First-principles data

Ca2Zr3O8 [C2/m], interstitial Zr, in the growth that favours it most
functional: r2SCAN with HSE06 band edges
remark: further charges may be stable
defect formation energy at mid-gap: -3.16 eV

NaZnP [P4/nmm], C on P's site, in the growth that favours it most
functional: r2SCAN with HSE06 band edges
defect formation energy at mid-gap: 2.49 eV

orthorhombic BaSc₂Te₄ [Pnma], missing Ba atom, in the growth regime where the defect forms most readily
functional: r2SCAN+rVV10 with HSE06 band edges
defect formation energy at mid-gap: 0.18 eV

monoclinic Cu₂CdSnSe₂S₂ [C2], H interstitial, in the growth regime where the defect forms most readily
functional: r2SCAN with HSE06 band edges
defect formation energy at mid-gap: 1.32 eV

monoclinic Ag₂In₂TeSe₃ [C2], missing Se atom, 2b site (0, 0.76, 0.5), under growth conditions most favorable to the defect
functional: r2SCAN+rVV10 with HSE06 band edges
remark: further charges may be stable
defect formation energy at mid-gap: 1.33 eV